DFT results

Task: estimate the DFT (PBE) result for PtRuGeSi (Pmc2₁).
Answer: volume of the unit cell (Z = 2) 121.2 Å³

Task: estimate the r2SCAN meta-GGA result for AuAsO₄ (I4̄).
Answer: volume of the unit cell (12 atoms) 163.4 Å³ and volume per atom 13.62 Å³

Task: estimate the r2SCAN meta-GGA result for Zr₂SnSi₃ (Pmmn).
Answer: volume of the unit cell 222.6 Å³ and number of formula units Z 2

Q: What does r2SCAN meta-GGA give for Al₄BAs₅ (R3m)?
A: The volume of the unit cell (hexagonal axes, 30 atoms) is 634.2 Å³.

Task: estimate the DFT (PBEsol) result for NiAu₂In (I4/mmm).
Answer: volume of the unit cell 128.7 Å³ and number of formula units Z 2

Q: What does r2SCAN meta-GGA give for FrK₂As (Fm3̄m)?
A: The volume of the unit cell is 587.8 Å³ and the number of atoms in the cell is 16.

Q: What does DFT (PBEsol) give for Zr₃Rh₄Ni (P4/mmm)?
A: The volume of the unit cell (8 atoms) is 127.2 Å³.

Task: estimate the AM05 result for Ni2B (P63/mmc).
Answer: volume of the unit cell (6 atoms) 53.66 Å³

Q: What does HISS give for AgCu2Sb4 (R-3m)?
A: The volume of the unit cell (hexagonal axes, Z = 3) is 469.2 Å³.

Task: estimate the r2SCAN meta-GGA result for SrCaAgF₅ (P4/mmm).
Answer: volume of the unit cell 302.1 Å³, number of formula units Z 2 and volume per atom 18.88 Å³

Q: What does PET-OMAD-S (machine-learned potential) give for Ba4CuAu3 (P-6m2)?
A: The volume of the unit cell is 301.6 Å³ and the number of atoms in the cell is 8.

Task: estimate the r2SCAN meta-GGA result for Pt12InSn3 (P4/mmm).
Answer: volume of the unit cell (16 atoms) 260.2 Å³